Crystal & Symmetry & Case & Theory & Remark & Result \\
\hline
LaSnO & P4/nmm & - & r2SCAN+rVV10 & - & bulk elastic modulus 75 GPa \\
Ca3BiN & P63/mmc & at 600 K & r2SCAN+rVV10 & - & median group velocity of heat-carrying phonons along the direction of highest thermal conductivity 3.2 km/s; median lifetime of the phonons responsible for heat conduction along the easiest heat-flow direction 1.6 ps \\
SiSe₂(110)/TaBO₄(110) junction & - & - & r2SCAN+rVV10 & - & ideal work of separation 0.177 J/m2; shortest interatomic distance across the interface 3.04 Å; interfacial dipole energy -0.441 eV \\
HgPb₂O₂Br₂ & No. 12 & - & r2SCAN+rVV10 & - & hole eff. mass (22° from ab-plane normal) 0.81 m_0; effective hole mass m_h parallel to [101̄] 1.1 m_0; effective mass of holes in the b direction 1.1 m_0 \\
TeO₃ & No. 167 & niobium substitutional on tellurium & r2SCAN with HSE06 band edges & - & ZPL energy for electron capture by the 0 charge state 1.75 eV; relaxation energy E_rel (electron capture, initial charge 0) 1.06 eV; average phonon energy ⟨ħω⟩ for electron trapping at a defect of charge 0 56 meV; Huang–Rhys factor S (lower bound, electron capture, q = 0) 19.0; classical CC-diagram barrier to nonradiative electron trapping by a defect of charge 0 0.11 eV; peak emission energy E_em for electron capture at charge 0 (if radiative) 0.69 eV \\
Pt₂PdAs₂ & No. 166 & at the lattice parameters of PdPt₂Sb₂ & DFT-PBEsol & - & lowest q = 0 optical phonon frequency ν_opt (minus sign if imaginary) -56.59 cm-1 \\
Cu₇P₁₂S₉Br₇ & No. 186 & - & DFT-r2SCAN & - & calculated band gap 1.61 eV \\
ZrPdBi₂O₆ & No. 5 & lead substitutional on bismuth, growth conditions most conducive to defect formation & r2SCAN with HSE06 band edges & further charges may be stable & E_f(q = -1, E_F = E_VBM) 1.29 eV \\
CoY₂Ge & No. 38 & - & DFT-r2SCAN & - & magnetic Curie temperature 366 K; T_ord (mean field) 537 K; paramagnetic Curie–Weiss temperature 537 K; total magnon bandwidth W_mag 563 meV \\
Al₀.₉₃₇₅In₀.₀₆₂₅N/In₀.₀₆₂₅Al₀.₈₁₂₅Ga₀.₁₂₅N heterojunction, pseudomorphic on AlN(101̄0) & - & - & HSE06+SOC & - & conduction band offset ΔE_c (positive if lower in Al0.9375In0.0625N) -0.157 eV; calculated bandgap of Al0.9375In0.0625N 5.039 eV; calculated bandgap of In₀.₀₆₂₅Al₀.₈₁₂₅Ga₀.₁₂₅N 4.777 eV \\
Hf2TiPd4As4 & Pm & - & r2SCAN+SOC & The undoped crystal's own electrons and holes change the coefficient by 10 μV/K or more up to 10²⁰ per cm³ at 300 K, up to 10²¹ at 600 K and up to 10²¹ at 900 K, and the second set's often at heavier doping and lower temperature too. Those values hang on the overlap, and on giving electrons and holes the same relaxation time. r2SCAN can close a real gap. HSE06 gives these bands no gap & intrinsic S at 300 K 4 uV/K; intrinsic S at 600 K 21 uV/K; intrinsic S at 900 K 29 uV/K \\
In4Al3P4Sb3 & R3m & - & DFT-PBEsol & without LO-TO splitting & highest optical phonon frequency at Γ 427 cm-1 \\
ZnAg₅Mg & No. 123 & neutral interstitial magnesium, 28-atom supercell, referenced to the pure elements & DFT (LDA) & doubtful: it includes the strain energy of another functional's geometry & defect formation energy -1.35 eV \\
Gd3InO6 & Cmc21 & - & r2SCAN shifted to the HSE06 gap & - & n_∞ 2.01; electronic part of the relative permittivity (ε_el) 4.05; 589 nm refractive index 2.05; birefringence in the long-wavelength limit 0.064; birefringence Δn at 589 nm 0.071; Abbe value 34 \\
BiLa₃O₂ & No. 139 & (105)-oriented surface & DFT-r2SCAN & - & surface energy γ 0.71 J/m2 \\
W₂B(001)/WO₃(001) junction & - & - & r2SCAN+rVV10 & this method failed a lab check: work of separation & ideal work of separation 1.87 J/m2 \\